1. Mg3SSeTe (Imm2): PBEsol (remark: without LO-TO splitting) highest zone-center phonon 328 cm⁻¹
2. GaAlTeS (#156): r2SCAN+rVV10 (remark: without LO-TO splitting) highest zone-center phonon 403 cm⁻¹